DFT results

1. MnCoAl (P4/nmm): DFT-PBEsol electronic density of states near the Fermi level (within about 0.2 eV) 0.837 states/eV per atom, spin polarisation near the Fermi level -31.67 %, G_Hill 121.6 GPa, Hill-averaged Young's modulus 304.9 GPa, elastic tensor component C11 340.7 GPa, elastic tensor component C12 122.5 GPa